Computed values

pyrite-type magnesium ditelluride / r2SCAN / cell volume V: 355.6 Å³ / number of atoms in the cell: 12
Rb$_2$WO$_4$ (rubidium tungstate) [C2/m] / r2SCAN / unit cell volume (Z = 4): 572.0 Å³ / volume per atom: 20.43 Å³
VS (vanadium monosulfide) [Pnma] / LDA / unit cell volume: 102.3 Å³ / number of atoms in the cell: 8 / volume per atom: 12.79 Å³
Sr$_2$Na$_4$Se$_3$S [Cm] / BEEF-vdW / conventional cell volume: 556.8 Å³ / number of formula units Z: 2
Mg$_8$Hg$_{23}$RhSe$_{32}$ [P$\bar{4}$2m] / r2SCAN+rVV10 / unit-cell volume (Z = 1): 1795 Å³
C15 ScNi$_2$ / SevenNet-l3i5 (machine-learned potential) / unit cell volume: 328.2 Å³ / number of atoms in the cell: 24
quartz-type germanium oxide / rigid-ion Morse (force field) / unit-cell volume (Z = 3): 149.6 Å³ / volume per atom: 16.62 Å³
GeNb$_2$O$_6$ [C2/c] / r2SCAN+rVV10 / unit cell volume (Z = 4): 450.4 Å³
In$_2$Ga$_4$PAs$_5$ [P3m1] / HSE06 / volume of the unit cell (12 atoms): 291.7 Å³
MgMoO$_4$ (magnesium molybdate) [P4/nbm] / WC / cell volume: 128.5 Å³ / number of formula units Z: 2 / volume per atom: 10.71 Å³
NaLi$_3$Sr$_2$Se$_4$ [Cm] / r2SCAN / unit-cell volume: 489.8 Å³ / number of formula units Z: 2
HgTe (mercuric telluride) [I$\bar{4}$m2] / LDA / cell volume V (4 atoms): 130.1 Å³
Sc$_2$Cl$_2$I$_3$Br [P1] / LDA / volume of the conventional unit cell: 252.7 Å³ / number of formula units Z: 1 / volume per atom: 31.59 Å³
Sc2CuAl [Fm-3m] / r2SCAN / unit cell volume: 295.4 Å³ / number of atoms in the cell: 16
ScMnPt$_2$ [I4/mmm] / PBEsol / unit-cell volume (8 atoms): 124.4 Å³
CuCrF$_6$ [P2$_1$/c] / r2SCAN+U / volume of the unit cell (16 atoms): 182.4 Å³
cubic Tl2WBr6 [Fm-3m] / HSE06 / volume of the unit cell (36 atoms): 1139 Å³
AuIn [P6$_3$/mmc] / MS0 / volume of the unit cell: 86.89 Å³ / number of formula units Z: 2
SnPN3 [Amm2] / PET-OMat-S (machine-learned potential) / volume of the unit cell: 140.6 Å³ / number of formula units Z: 2
CuAgCoBr$_4$ [I$\bar{4}$] / CHGNet 0.3.0 (machine-learned potential) / volume of the unit cell (Z = 2): 402.9 Å³
LaAgGa [P6$_3$/mmc] / PBEsol / cell volume V: 136.7 Å³ / number of atoms in the cell: 6 / volume per atom: 22.79 Å³
CsSbN$_2$ [Fd$\bar{3}$m] / r2SCAN (remark: doubtful: two programs disagree under PBEsol) / unit cell volume: 704.4 Å³ / number of atoms in the cell: 32
B33 ZrNi [Cmcm] / PBE / conventional cell volume (Z = 4): 134.4 Å³
orthorhombic copper germanium selenide / MACE-MPA-0 (machine-learned potential) / unit cell volume: 266.5 Å³ / number of atoms in the cell: 12
Sr$_4$Fe$_6$O$_{13}$ [Iba2] / r2SCAN+U / unit-cell volume: 1166 Å³ / number of atoms in the cell: 92 / volume per atom: 12.67 Å³
SrMg$_3$Cd$_{12}$Te$_{16}$ [I$\bar{4}$3m] / HSEsol / unit cell volume: 2216 Å³ / number of formula units Z: 2
TmPt$_3$ [Pm$\bar{3}$m] / SCAN / volume of the unit cell: 64.88 Å³ / number of atoms in the cell: 4
Cs2AuAsI6 [I4/mmm] / PBEsol / volume of the unit cell: 757.2 Å³ / number of atoms in the cell: 20
TlAsO2 [Pbcm] / r2SCAN+rVV10 / volume of the conventional unit cell (16 atoms): 287.2 Å³
Ta$_4$FeGe$_3$ [I4/mcm] / PBE / cell volume V (Z = 4): 509.8 Å³
B2 NiTi [Pm-3m] / CHGNet 0.3.0 (machine-learned potential) / cell volume V (2 atoms): 27.13 Å³
Mo6PbS8 [R-3] / GFN1-xTB (tight binding) / volume of the unit cell (hexagonal axes): 891.7 Å³ / number of formula units Z: 3 / volume per atom: 19.82 Å³